Computed values

Sr2TiO(AsO4)2 (space group No. 9)
functional: r2SCAN
calculated electronic band gap Eg in the nonpolar reference state: 3.00 eV

LiClO4·3H2O (space group No. 186)
functional: r2SCAN+rVV10
calculated electronic band gap Eg in the nonpolar reference state: 0.22 eV

sinoite (Si2ON2)
functional: r2SCAN
calculated electronic band gap Eg in the nonpolar reference state: 4.85 eV